Simulation summary

Crystal	Space group	System	Theory	Remark	Result
CdHgTe2	P3m1, No. 156	lanthanum atom occupying a mercury lattice site, Δμ at the growth limit of lowest defect ΔHf	r2SCAN+rVV10 with HSE06 band edges	-	formation energy at the VBM for charge state +1 0.89 eV; formation energy at the VBM for charge state 0 1.50 eV
Hf2TeS6	C2/m	S vacancy, site 4i at 0.49 0 0.74, in the growth that favours it most	r2SCAN+rVV10 with HSE06 band edges	-	formation energy at the VBM for charge state +2 0.05 eV; formation energy at the VBM for charge state +1 0.78 eV; formation energy at the VBM for charge state 0 1.30 eV; formation energy at the VBM for charge state -1 2.64 eV; formation energy at the VBM for charge state -2 4.04 eV
wolframite-type scandium niobate	-	chlorine atom occupying an oxygen lattice site, Wyckoff position 4g (0.24, 0.11, 0.59), chemical potential limit giving the lowest defect formation energy	r2SCAN with HSE06 band edges	-	formation energy at the VBM for charge state 0 2.41 eV; formation energy at the VBM for charge state -1 6.70 eV; formation energy at the VBM for charge state -3 17.19 eV
Ca3SeS2	P-3m1, No. 164	sulfur on the selenium site, Δμ at the growth limit of lowest defect ΔHf	r2SCAN with HSE06 band edges	-	formation energy at the VBM for charge state 0 -0.05 eV
HoLi3Sb2	P-3m1, No. 164	magnesium atom occupying a holmium lattice site, Δμ at the growth limit of lowest defect ΔHf	r2SCAN with HSE06 band edges	-	formation energy at the VBM for charge state 0 0.46 eV; formation energy at the VBM for charge state -1 0.46 eV
sodium dipotassium citrate	P-1, No. 2	sodium vacancy, in equilibrium with the host's decomposition products	r2SCAN+rVV10 with HSE06 band edges	-	formation energy at the VBM for charge state -1 4.31 eV
CuAu-ordered GaInP2	-	silicon atom occupying a gallium lattice site, Δμ at the growth limit of lowest defect ΔHf	r2SCAN with HSE06 band edges	-	formation energy at the VBM for charge state +1 -0.70 eV; formation energy at the VBM for charge state 0 1.04 eV
BiSe2	C2/m	F on Se's site, site 4i at 0.35 0 0.39, in the growth that favours it most	r2SCAN+rVV10 with HSE06 band edges	-	formation energy at the VBM for charge state +1 0.26 eV; formation energy at the VBM for charge state 0 1.28 eV; formation energy at the VBM for charge state -1 2.51 eV
monoclinic zirconia	P21/c, No. 14	aluminum atom occupying a zirconium lattice site, Δμ at the growth limit of lowest defect ΔHf	r2SCAN with HSE06 band edges	further charges may be stable	formation energy at the VBM for charge state +2 1.35 eV; formation energy at the VBM for charge state +1 2.12 eV; formation energy at the VBM for charge state 0 2.71 eV; formation energy at the VBM for charge state -1 3.83 eV
LiSbF6	R-3	S on F's site, in the growth that favours it most	r2SCAN with HSE06 band edges	further charges may be stable	formation energy at the VBM for charge state +3 -5.90 eV; formation energy at the VBM for charge state +2 -3.89 eV; formation energy at the VBM for charge state +1 -1.07 eV; formation energy at the VBM for charge state 0 2.37 eV; formation energy at the VBM for charge state -1 8.29 eV
Mo2YSbO9	C2/c, No. 15	zirconium atom occupying an yttrium lattice site, 4e site at (0, 0.67, 0.25), most favorable growth conditions for the defect	r2SCAN with HSE06 band edges	further charges may be stable	formation energy at the VBM for charge state +1 -1.94 eV; formation energy at the VBM for charge state 0 1.06 eV
CdMgSi2As4	I-4, No. 82	lithium atom occupying a cadmium lattice site, Δμ at the growth limit of lowest defect ΔHf	r2SCAN with HSE06 band edges	-	formation energy at the VBM for charge state 0 1.06 eV; formation energy at the VBM for charge state -1 1.09 eV
CuTb3SiSe7	P63, No. 173	magnesium atom occupying a terbium lattice site, Δμ at the growth limit of lowest defect ΔHf	r2SCAN with HSE06 band edges	further charges may be stable	formation energy at the VBM for charge state 0 1.24 eV; formation energy at the VBM for charge state -1 1.67 eV
B6O	R-3m	Cl on O's site, in the growth that favours it most	r2SCAN with HSE06 band edges	further charges may be stable	formation energy at the VBM for charge state +1 0.84 eV; formation energy at the VBM for charge state 0 3.54 eV
NiYSb	F-43m, No. 216	oxygen atom occupying an antimony lattice site, Δμ at the growth limit of lowest defect ΔHf	r2SCAN with HSE06 band edges	-	formation energy at the VBM for charge state +1 4.38 eV; formation energy at the VBM for charge state 0 4.49 eV
KAgO	I4/mmm	N on O's site, in the growth that favours it most	r2SCAN with HSE06 band edges	-	formation energy at the VBM for charge state +3 4.23 eV; formation energy at the VBM for charge state +2 3.56 eV; formation energy at the VBM for charge state +1 4.16 eV; formation energy at the VBM for charge state 0 3.40 eV; formation energy at the VBM for charge state -1 5.82 eV